Simulation summary

LaCu₂Al₄ (space group Pnma, No. 62) by r2SCAN → number of electrons in occupied 3p states per Al atom 2.3, band center ε_3p − EF of occupied Al states -3.48 eV
Mg4Ir2GaSi (space group P-6m2) by r2SCAN → optical absorption per unit volume of a small spherical particle in water between 400 and 700 nm 16 μm²/μm³, optical absorption per unit volume of a small spherical particle in water between 700 and 1350 nm 5.8 μm²/μm³
Mg2Ag9In (space group P4/mmm) by r2SCAN → reflectivity (450 nm) 59 %, reflectivity (550 nm) 74 %, reflectivity (633 nm) 88 %, reflectivity (650 nm) 90 %
magnesium arsenate (space group P2₁/c, No. 14) by r2SCAN → K0 72 GPa
K₂ReBr₄Cl₂ (space group C2/m, No. 12) by r²SCAN+rVV10 → size of the spin moment per rhenium atom with spin-orbit interaction included 1.78 Bohr magnetons
selenium monosulfide (space group P1, No. 1), holes by HSE06 + spin-orbit coupling → maximum PF/τ at 300 K with a Seebeck coefficient of at least 100 μV/K in magnitude 15 ×10¹⁰ W/(m K² s)
InSb4Te7 (space group P-3m1) by r²SCAN+rVV10 → spectral extent of optical hyperbolicity 0.00 eV, average interband contribution to Im(ε) in the 800–2500 nm range 36
NaBaBi (space group P6̄2m, No. 189), T/K = 600 by r²SCAN+rVV10 → cubic anharmonicity of the forces at classical thermal amplitudes as a percentage of the harmonic term 29, percentage share of four-phonon interactions in the scattering of heat-conducting phonons 19, coherences' conductivity κC as a percentage of total lattice thermal conductivity 9